Simulation summary

linear response in r2SCAN run on D019 AlTi3 finished: electron-phonon mass enhancement parameter λ at the r2SCAN level = 0.22